DFT results

Crystal; Space group; System; Method; Remark; Result
amorphous Zr41Si26Al23Hf10 oxide; -; -; r²SCAN with HSE06's shift; a learned potential made the glass; "calculated Tauc optical gap 5.471 eV; index of refraction at 633 nm 1.898"
monoclinic As1 N1; C2/m, no. 12; -; r²SCAN+rVV10; -; "elastic shear modulus 11.5 GPa; Young's modulus 27.8 GPa; Poisson's ratio 0.21; mass density 3.18 g/cm^3; bulk modulus 9.3 GPa; AU 11"
wurtzite-derived Zn3MoN4; -; -; DFT (r2SCAN); -; formation enthalpy -0.4 eV/atom
rhombohedral As1 U1; R-3m, no. 166; -; DFT (r2SCAN); -; U–As nearest-neighbor distance 2.95 Å
trigonal Na9 Ta1 Te12 V2; P3m1, no. 156; -; hybrid DFT (HSE06); -; volume per atom 31 A^3/atom
LaRuGe3; I4mm; (100) surface, 8.8 Å film; hybrid DFT (HSE06); doubtful: it includes the strain energy of another functional's geometry; surface energy γ 1.2 J/m^2
rhombohedral B2 Ba1 O6 Zr1; R-3, no. 148; boron monovacancy; r²SCAN with HSE06 band edges; -; "number of unpaired electrons in the +2 charge state 1; number of unpaired electrons in the +1 charge state 0.00; number of unpaired electrons in the 0 charge state 1; number of unpaired electrons in the -1 charge state 0.00; number of unpaired electrons in the -3 charge state 0.00"
tetragonal Au1 Ta4; I4/m, no. 87; -1% biaxial strain in the (110) plane; HISS; -; volume per atom 18 A^3/atom
LaPd5; P6/mmm; -; DFT (r2SCAN); -; formation enthalpy -0.6 eV/atom
monoclinic Ca3 Ga3 Ir1; C2/m, no. 12; -; DFT (r2SCAN); -; (ρλ)_max (worst transport axis) 47.1 ×10⁻¹⁶ Ω m²
monoclinic As1 La1 O3 (10-1); P21/m, no. 11; As termination above 2 O; DFT (r2SCAN); -; surface energy γ 0.6 J/m^2
tetragonal Ge1 Ni8; I4/mmm, no. 139; -; MS1; -; "mean density of states in a window of roughly ±0.2 eV centred on EF 0.805 states/eV per atom; electron spin polarization in an energy window around EF -51.01 %; maximum atom-resolved spin moment 0.613 μ_B"
monoclinic Mo3 Nb1 V6; P21/m, no. 11; -; DFT (r2SCAN); -; "magnetic polarization J 0.12 T; spin polarization P at the Fermi energy -18 %"
Fe2Mn; P-3m1; -; HISS; -; calculated bandgap energy 0.0 eV
L11 PtCu; R-3m, no. 166; +4.5% biaxial strain in the (11-20) plane; hybrid DFT (HSE06); -; volume per atom 15 A^3/atom
orthorhombic Rb2 Sb4 Zn5; Cmcm, no. 63; -; r²SCAN+rVV10; -; "average Bader volume of Rb 26.9 Å^3; average Bader volume of Zn 17.6 Å^3; average Bader volume of Sb 36.6 Å^3"